beta-gallia [C2/m, #12], Ti-Zr pair (Ti_{Ga}–Zr_{Ga}) by HSE06 -> binding energy of the complex (Ti_{Ga}⁺ + Zr_{Ga}⁺ -> (Ti_{Ga}–Zr_{Ga})²⁺, positive means attraction) -0.29 eV, binding energy of the complex (Ti_{Ga}⁰ + Zr_{Ga}⁺ -> (Ti_{Ga}–Zr_{Ga})⁺, positive means attraction) 0.09 eV